{"compound": "MoBO3", "space_group": "Cmcm", "method": "r²SCAN+U", "D_calc [g/cc]": 4.83, "signed distance to the hull of all other phases (positive above) [meV/atom]": 56}
{"compound": "Au2ZrTe3", "space_group": "C2/m", "method": "r²SCAN+rVV10", "zz component of the Zr electric-field-gradient tensor in its principal axis system [×10²¹ V/m²]": -3.22, "Zr quadrupolar asymmetry parameter ηQ": 0.48, "magnitude of CQ(Zr) [MHz]": 13.7, "highest pure quadrupole resonance frequency of zirconium [MHz]": 3.95}
{"compound": "C17H16O2S", "space_group": "No. 2", "method": "r²SCAN with spin–orbit coupling", "SOC-induced valence-band spin splitting [meV]": 0.00, "k-linear spin-splitting coefficient of the valence band [eV Å]": 0.00, "conduction-electron spin splitting [meV]": 0.00, "spin-splitting strength α in the conduction band [eV Å]": 0.00}
{"compound": "GaAu2Ca3", "space_group": "No. 123", "method": "r2SCAN meta-GGA", "ħω_p (intraband, unscreened) [eV]": 5.77, "lowest of the three principal unscreened plasma energies [eV]": 4.96, "lowest plasmon excitation energy [eV]": 11.08, "−ε1/ε2 at 633 nm": 1.5, "solar absorptance of an opaque sample [%]": 28, "visible light transmittance of a 10 nm film [%]": 52}
{"compound": "IrRuMoO6", "space_group": "No. 156", "system": "+0.5% biaxial strain parallel to (0001)", "method": "HSE12s", "computed E_gap [eV]": 0.00}
{"compound": "C18H14BrNO", "space_group": "No. 4", "method": "r²SCAN with spin–orbit coupling", "SOC-induced valence-band spin splitting [meV]": 0.00, "conduction-electron spin splitting [meV]": 0.00}
{"compound": "amorphous SiO2-Li2O (molar ratio 66.8:33.2)", "method": "r²SCAN+rVV10", "remark": "a learned potential made the glass", "specific heat capacity in the harmonic approximation at 500 K [J/g·K]": 1.22, "specific heat capacity in the harmonic approximation at 600 K [J/g·K]": 1.29}
{"compound": "C5H5Br2N3", "space_group": "No. 60", "method": "r²SCAN+rVV10 shifted to the HSE06 gap", "n∞": 1.91, "electronic contribution to the dielectric constant": 3.67, "refractive index at 589 nm": 1.99, "birefringence Δn at long wavelengths": 0.047, "refractive-index anisotropy at 589 nm": 0.030, "V-number": 16}
{"compound": "HoB2C2", "space_group": "No. 127", "method": "r²SCAN with spin–orbit coupling", "remark": "The undoped crystal's own electrons and holes change the coefficient by 10 μV/K or more up to 10²¹ per cm³ at 300 K, up to 10²¹ at 600 K and up to 10²¹ at 900 K, and the second set's often at heavier doping and lower temperature too. Those values, of which some even have their sign reversed, hang on the overlap, and on giving electrons and holes the same relaxation time. r2SCAN can close a real gap. In the DFT code and without spin-orbit coupling, HSE06 gives these bands no gap", "S (undoped, 300 K) [uV/K]": -5, "S (undoped, 600 K) [uV/K]": -10, "S (undoped, 900 K) [uV/K]": -13}
{"compound": "Ga4InCuSe8", "space_group": "No. 111", "system": "(103) face, Se-terminated, with Se and Ga beneath, from the bulk band edges", "method": "HSE06 hybrid DFT", "surface ionisation energy [eV]": 6.07}
{"compound": "CaSiB", "space_group": "No. 187", "method": "r2SCAN meta-GGA", "zz component of the B electric-field-gradient tensor in its principal axis system [×10²¹ V/m²]": 0.46, "B quadrupolar asymmetry parameter ηQ": 0.00, "magnitude of CQ(B) [MHz]": 0.453, "highest pure quadrupole resonance frequency of boron [MHz]": 0.226}
{"compound": "SnSiO3", "space_group": "No. 13", "system": "(001) face, terminated by half a plane of O, with O, O and Sn2O beneath, from the bulk band edges", "method": "HSE06 hybrid DFT", "surface ionisation energy [eV]": 6.13}
{"compound": "SnV4N2O", "space_group": "No. 187", "method": "PET-OMat-S (machine-learned potential)", "wavenumber of the lowest-lying optical phonon at the Brillouin zone centre (negative if imaginary) [cm⁻¹]": 89.85}
{"compound": "Y5Sb4S", "space_group": "No. 87", "method": "r²SCAN+rVV10", "electronic density of states N(EF) with SO coupling [per eV per atom]": 0.21}
{"compound": "InIrSc", "space_group": "No. 189", "method": "r2SCAN meta-GGA", "In 5p orbital occupancy per atom": 2.3, "DOS-weighted average of E − EF over occupied In 5p states [eV]": -3.04}
{"compound": "InAgEu", "space_group": "No. 44", "method": "r2SCAN meta-GGA", "Eu 5d partial density of states at the Fermi level per eV per Eu atom": 0.49, "Eu 4f partial density of states at the Fermi level per eV per Eu atom": 0.77, "Ag 4d partial density of states at the Fermi level per eV per Ag atom": 0.044, "In 5s partial density of states at the Fermi level per eV per In atom": 0.034, "In 5p partial density of states at the Fermi level per eV per In atom": 0.71}
{"compound": "Cs2NiP2S6", "space_group": "P21/c", "method": "r²SCAN+rVV10", "avg. spin mag. moment per Ni (own + induced) [Bohr magnetons]": 2}
{"compound": "B11 TiAg", "space_group": "P4/nmm", "method": "r2SCAN meta-GGA", "% change in a per 1% change in cell volume": 0.32, "% change in c per 1% change in cell volume": 0.35}
{"compound": "Heusler FeCo2Ge", "space_group": "No. 225", "system": "(110) face, slab: large", "method": "r2SCAN meta-GGA", "ΔE_ads(H2O) at the r²SCAN level [eV]": -0.50, "ΔE_ads(NH3) at the r²SCAN level [eV]": -0.79, "ΔEad(H2O) − ΔEad(NH3) from DFT with r²SCAN [eV]": 0.289}
{"compound": "PbSi6C3Ge4", "space_group": "No. 8", "method": "r2SCAN meta-GGA", "D(E) averaged from about 0.4 eV below to about 0.4 eV above EF [states/eV per atom]": 0.162}
{"compound": "Al6RhRu5", "space_group": "No. 123", "method": "DFT (PBEsol)", "remark": "without LO-TO splitting", "maximum zone-center phonon frequency (no LO-TO splitting) [cm⁻¹]": 376}
{"compound": "amorphous Te0.47Se0.27Sb0.18As0.08", "method": "r²SCAN+rVV10", "remark": "a learned potential made the glass", "material density [g/cc]": 5.454, "Young modulus [GPa]": 19.391, "mean number of nearest neighbours": 2.447, "mean bond length [Å]": 2.725, "E_form [eV per atom]": -0.004}
{"compound": "ZnCdTe2", "space_group": "No. 156", "method": "r²SCAN+rVV10 and r²SCAN", "maximum thickness-shear electromechanical coupling coefficient k² [%]": 1.6, "maximum e31,f [C/m²]": 0.23, "(e31,f²/ε)_max [GPa]": 0.6}
{"compound": "Mo4AuC2As", "space_group": "P-6m2", "method": "DFT (PBEsol)", "wavenumber of the lowest-lying optical phonon at the Brillouin zone centre (negative if imaginary) [cm⁻¹]": 62.80, "phonon resistivity ρph perpendicular to c at room temperature [μΩ-cm]": 66.23, "c-axis resistivity due to electron-phonon scattering at room temperature [μΩ-cm]": 125.0, "λ": 1.147, "mean free path of electrons at room temperature [nm]": 1.504}
{"compound": "PtCuNaO4", "space_group": "No. 74", "method": "r2SCAN meta-GGA", "average volume per atom [Å3/atom]": 11.7}
{"compound": "Zn3TeSe2", "space_group": "No. 9", "system": "germanium-on-tellurium substitution (Ge_{Te})", "method": "the study of a defect (r²SCAN+rVV10, along one configuration coordinate)", "defect luminescence FWHM at room temperature [eV]": 0.31, "total Huang-Rhys (HR) factor of the defect centre": 13.7}
{"compound": "CdSe0.375Te0.625/Zn0.0625Mg0.9375Se0.25Te0.75 on CdSe0.8125Te0.1875(001)", "method": "HSE06 with spin–orbit coupling", "conduction-band edge of the second layer above that of the first layer [eV]": 1.131, "valence-band edge of the first layer above that of the second layer [eV]": 0.564, "computed band gap of the first layer [eV]": 1.084, "computed band gap of the second layer [eV]": 2.779}
{"compound": "C11H10O3", "space_group": "P21", "system": "F on O's site, site 2a at 0.13 0.5 0.02", "method": "r²SCAN+rVV10 with HSE06 band edges", "N_unpaired (q = +1)": 0.00, "N_unpaired (q = 0)": 1}
{"compound": "Cd4HgS4Te", "space_group": "I-4m2", "method": "DFT (PBEsol)", "wavenumber of the lowest-lying optical phonon at the Brillouin zone centre (negative if imaginary) [cm⁻¹]": 29.06, "orientation-averaged phonon thermal conductivity at room temperature [W m⁻¹ K⁻¹]": 2.540, "in-plane (⊥ c) lattice thermal conductivity at room temperature [W m⁻¹ K⁻¹]": 2.965, "direction-averaged lattice contribution to the thermal conductivity at room temperature with every element isotopically pure [W m⁻¹ K⁻¹]": 2.572}
{"compound": "Sn11PdBa4O16", "space_group": "No. 6", "method": "r2SCAN meta-GGA", "enthalpy of formation [eV per atom]": -1.74}
{"compound": "Ni8Ir", "space_group": "I4/mmm", "method": "r2SCAN meta-GGA", "root-mean-square displacement of Ni along one axis at 298 K [Å]": 0.065, "root-mean-square displacement of Ir along one axis at 298 K [Å]": 0.056}
{"compound": "RuFe2Ta3", "space_group": "No. 123", "method": "r2SCAN meta-GGA", "Ta 5d partial density of states at the Fermi level per eV per Ta atom": 0.61, "Fe 3d partial density of states at the Fermi level per eV per Fe atom": 0.45, "Ru 4d partial density of states at the Fermi level per eV per Ru atom": 0.32}